{"compound": "ZrMoGe4", "space_group": "Cmmm", "system": "on the lattice of WMoGe4", "method": "HISS", "computed E_gap [eV]": 0.00}